Computed values

With Boltzmann equation in r²SCAN+rVV10, with Cd's mass set to 24.3, we obtain for chalcopyrite cadmium tin phosphide (I-42d) (temperature: 300, mass of: Cd, mass: 24.3) a mean lattice thermal conductivity at 300 K by the Boltzmann equation in r2SCAN, with one element's mass changed of 19.12 W/(m K), a lattice thermal conductivity in its best direction at 300 K by the Boltzmann equation in r2SCAN, with one element's mass changed of 19.82 W/(m K), a lattice thermal conductivity in its worst direction at 300 K by the Boltzmann equation in r2SCAN, with one element's mass changed of 18.77 W/(m K), a ratio of the best direction's lattice thermal conductivity to the worst's at 300 K by the Boltzmann equation in r2SCAN, with one element's mass changed of 1.06, a mean lattice thermal conductivity with one isotope of each element at 300 K by the Boltzmann equation in r2SCAN, with one element's mass changed of 20.33 W/(m K) and a mean width of the phonons, as a share of their frequency, at 300 K by the Boltzmann equation in r2SCAN, with one element's mass changed of 1.00 %.
Calculations on MgZrO3 (R-3) (temperature: 300, mass of: Zr, mass: 24.3) with Boltzmann equation in r²SCAN, with Zr's mass set to 24.3 yield a mean lattice thermal conductivity at 300 K by the Boltzmann equation in r2SCAN, with one element's mass changed of 11.51 W/(m K), a lattice thermal conductivity in its best direction at 300 K by the Boltzmann equation in r2SCAN, with one element's mass changed of 11.72 W/(m K), a lattice thermal conductivity in its worst direction at 300 K by the Boltzmann equation in r2SCAN, with one element's mass changed of 11.08 W/(m K), a ratio of the best direction's lattice thermal conductivity to the worst's at 300 K by the Boltzmann equation in r2SCAN, with one element's mass changed of 1.06, a mean lattice thermal conductivity with one isotope of each element at 300 K by the Boltzmann equation in r2SCAN, with one element's mass changed of 11.63 W/(m K) and a mean width of the phonons, as a share of their frequency, at 300 K by the Boltzmann equation in r2SCAN, with one element's mass changed of 1.59 %.